According to DFT-r2SCAN, the Ti-Co-Pd compound Ti2CoPd9 (space group P4/mmm, no. 123) has a largest spin moment within a sphere of 2.32 μB.